DFT results

Formula  Space group  Case  Method  Remark  Result  expt.
W2Pd3Pt  #25  -  r2SCAN meta-GGA  -  energy above hull 21 meV/atom; cohesive energy 5.78 eV/atom; states at Fermi level 0.54 per eV per atom; unenhanced Sommerfeld coefficient 7.62 mJ/(mol K²); density 16.37 g/cm³; formation energy with spin-orbit coupling -0.115 eV/atom  -
Nb2V4Fe3N3  C2/c  -  r2SCAN meta-GGA  -  energy above hull 98 meV/atom; cohesive energy 5.71 eV/atom; states at Fermi level 0.59 per eV per atom; unenhanced Sommerfeld coefficient 16.7 mJ/(mol K²); density 7.22 g/cm³  -
Li4Y5Tl4  #87  -  r2SCAN meta-GGA  -  energy above hull 9 meV/atom; cohesive energy 3.09 eV/atom; states at Fermi level 0.35 per eV per atom; unenhanced Sommerfeld coefficient 10.7 mJ/(mol K²); density 6.54 g/cm³; formation energy with spin-orbit coupling -0.427 eV/atom  -
La5SnSb4  #87  -  r2SCAN+rVV10  -  energy above hull 62 meV/atom; cohesive energy 4.92 eV/atom; states at Fermi level 0.49 per eV per atom; unenhanced Sommerfeld coefficient 11.5 mJ/(mol K²); density 6.20 g/cm³; formation energy with spin-orbit coupling -1.352 eV/atom  -
alpha-cristobalite silica (SiO2)  -  -  r2SCAN meta-GGA  -  isochoric heat capacity (50 K) 6.6 J/(mol K); isochoric heat capacity (100 K) 15.9 J/(mol K); isochoric heat capacity (200 K) 32.7 J/(mol K); isochoric heat capacity (298 K) 44.1 J/(mol K); isochoric heat capacity (600 K) 62.1 J/(mol K); isochoric heat capacity (1000 K) 69.6 J/(mol K)  heat capacity = 44.3 J/(mol K) (α-cristobalite, 298 K)
YVMnSi2  #119  -  r2SCAN meta-GGA  -  energy above hull 18 meV/atom; cohesive energy 4.93 eV/atom; states at Fermi level 0.50 per eV per atom; unenhanced Sommerfeld coefficient 5.85 mJ/(mol K²); density 4.95 g/cm³  -
Ti2Sb  #139  -  r2SCAN meta-GGA  -  energy above hull 60 meV/atom; cohesive energy 4.46 eV/atom; states at Fermi level 0.64 per eV per atom; unenhanced Sommerfeld coefficient 4.50 mJ/(mol K²); density 6.60 g/cm³; formation energy with spin-orbit coupling -0.489 eV/atom  -
boron oxide (B2O3)  #199  at: H  r2SCAN, harmonic  -  ratio of the lowest phonon gap's upper edge to its lower (1 if there is no gap) by r2SCAN 1.74; zero-point energy by r2SCAN 133.1 meV per atom; vibrational entropy at 298 K by r2SCAN 76.0 J/(mol K); lowest phonon at H (negative if imaginary) by r2SCAN 5 cm⁻¹  B2O3 (phase not stated): standard entropy = 53.97 J/(mol K) (298.15 K)
non-crystalline Co7Ga2B  -  -  r2SCAN meta-GGA  a learned potential made the glass; some cells are partly ordered  vibrational entropy at 300 K 3.45 k_B per atom; zero-point energy 40.8 meV/atom  -
Pd6Cu5Si  #65  -  r2SCAN meta-GGA  -  energy above hull 0.0 meV/atom; cohesive energy 4.35 eV/atom; states at Fermi level 0.19 per eV per atom; unenhanced Sommerfeld coefficient 5.3 mJ/(mol K²); density 10.34 g/cm³  -
Y3Au2Al4  #12  -  r2SCAN meta-GGA  -  energy above hull 35 meV/atom; cohesive energy 4.48 eV/atom; states at Fermi level 0.38 per eV per atom; unenhanced Sommerfeld coefficient 8.10 mJ/(mol K²); density 6.68 g/cm³; formation energy with spin-orbit coupling -0.769 eV/atom  -
Mo2CoRh  #47  -  r2SCAN meta-GGA  -  energy above hull 81 meV/atom; cohesive energy 5.37 eV/atom; states at Fermi level 0.52 per eV per atom; unenhanced Sommerfeld coefficient 4.92 mJ/(mol K²); density 10.62 g/cm³  -